Calculated properties

1. ZnPu2F8 in C2/m: r2SCAN+U calculated smallest direct gap 1.99 eV, calculated energy gap including spin-orbit interaction 1.80 eV
2. HgGeI4 in C2/m: r2SCAN+rVV10 calculated smallest direct gap 1.68 eV, calculated energy gap including spin-orbit interaction 1.05 eV
3. AlLaCaO₄ in Cmcm: HSE06 calculated smallest direct gap 4.83 eV, calculated energy gap including spin-orbit interaction 4.83 eV, ρ_calc 5.33 g/cm3, E_compound − E_competing phases 30 meV atom⁻¹
4. IrSnFeO₆ in P3̄1c: HSE06 calculated smallest direct gap 0.88 eV
5. NpPbBr₆ in R3̄: HSE06 calculated smallest direct gap 2.71 eV
6. Zr₃SeS₅ in Cm: r2SCAN+rVV10 calculated smallest direct gap 1.00 eV
7. FeLu₂S₄ in Fd3̄m: HSE06 calculated smallest direct gap 2.49 eV
8. Al₂MgCa₄Si₃O₁₄ in P1: GW (G₀W₀@r2SCAN) calculated smallest direct gap 7.74 eV, quasiparticle weight at the valence band maximum 0.79, quasiparticle weight at the conduction band minimum 0.86
9. SnTeO₄ in Pna2₁: r2SCAN+rVV10 calculated smallest direct gap 2.85 eV
10. Mn₂CaO₄ in Pnma: HSE06 calculated smallest direct gap 1.64 eV
11. Cs3LiTh2Se6 in C2/m: r2SCAN+rVV10 calculated smallest direct gap 2.76 eV, calculated energy gap including spin-orbit interaction 2.63 eV
12. trirutile zinc tantalate: HSEsol calculated smallest direct gap 4.52 eV [lab value: ZnTa2O6 (Pbcn): band gap 4.36 eV]
13. LiScO2 in I41/amd: HSE06 calculated smallest direct gap 5.78 eV
14. Tl2PuTa3O12 in R-3m: HSE06 calculated smallest direct gap 2.44 eV
15. Cu₃I₂Cl in Imm2: HSE06 calculated smallest direct gap 2.47 eV, calculated energy gap including spin-orbit interaction 2.34 eV, calculated minimum direct band gap with spin-orbit coupling 2.34 eV
16. MnTl₂NaBr₆ in P1̄: HSE06 calculated smallest direct gap 1.06 eV, calculated energy gap including spin-orbit interaction 0.99 eV
17. MgCr2F12 in P-1: HSE06 calculated smallest direct gap 2.83 eV
18. ordered Tl₃Te₁.₅S₀.₅ in P2₁/c: HSE06 calculated smallest direct gap 1.00 eV, calculated energy gap including spin-orbit interaction 0.39 eV
19. AuBaP in Cmcm: HSE06 calculated smallest direct gap 0.22 eV, calculated energy gap including spin-orbit interaction 0.18 eV, calculated minimum direct band gap with spin-orbit coupling 0.18 eV
20. niobium pentabromide in P1̄: revPBE (remark: it relaxed far from the starting structure) calculated smallest direct gap 1.71 eV
21. CeCa₂Cl₈ in C2/m: HSE06 calculated smallest direct gap 2.27 eV, calculated energy gap including spin-orbit interaction 2.15 eV
22. AgNa₄Cl₅ in Immm: r2SCAN calculated smallest direct gap 3.74 eV
23. EuCe₂Si₂S₈ in Cc: r2SCAN calculated smallest direct gap 0.14 eV
24. AgFr₂As in Cmcm: HSE06 calculated smallest direct gap 1.26 eV, calculated energy gap including spin-orbit interaction 1.27 eV, calculated minimum direct band gap with spin-orbit coupling 1.27 eV
25. FrGdS2 in R-3m: r2SCAN+rVV10 calculated smallest direct gap 2.52 eV, calculated energy gap including spin-orbit interaction 2.37 eV
26. RaF2 in Fm-3m: HSE06 calculated smallest direct gap 8.06 eV, calculated energy gap including spin-orbit interaction 7.59 eV, ρ_calc 6.69 g/cm3, E_compound − E_competing phases -885 meV atom⁻¹ [lab value: density 6.74 g/cm³ (CaF2 type, X-ray diffraction)]
27. CsPt5IrTe2S10 in P2/m: HSE06 calculated smallest direct gap 1.93 eV
28. C₉H₁₄Br₂N₄ in P2₁/m: HSE06 calculated smallest direct gap 4.32 eV, calculated energy gap including spin-orbit interaction 4.24 eV
29. potassium tetrabromoindate in Pnna: HSE06+D3 calculated smallest direct gap 4.15 eV, ρ_calc 3.86 g/cm3, E_compound − E_competing phases -13 meV atom⁻¹
30. InAuCaO₄ in C2/c: r2SCAN calculated smallest direct gap 2.57 eV
31. Au₃CsTe₂ in P3̄m1: HSE06 calculated smallest direct gap 2.70 eV, calculated energy gap including spin-orbit interaction 2.28 eV, calculated minimum direct band gap with spin-orbit coupling 2.39 eV
32. Mg₇Si₂O₁₄H₆ phase A: HSE06 calculated smallest direct gap 6.85 eV, calculated energy gap including spin-orbit interaction 6.71 eV